Calculated properties

PET-OMat-S (machine-learned potential) predicts that NiBiP (Pca2_1, orthorhombic) has a cell volume (12 atoms) of 222.3 Å³.